Crystal & Symmetry & Functional & Result \\
\hline
barite-type O$_4$SSr & - & r²SCAN & conventional cell volume (24 atoms) 308.2 Å³ \\
AgAsO$_8$S$_2$ & R$\bar{3}$ & r²SCAN & unit cell volume (hexagonal axes, 36 atoms) 439.9 Å³ \\
As$_5$LaY$_4$ & C2/m & r²SCAN & unit cell volume (Z = 2) 514.0 Å³; volume per atom 25.70 Å³ \\
Ca$_3$Li$_4$N$_6$Si$_2$ & C2/m & r²SCAN & cell volume (30 atoms) 333.0 Å³ \\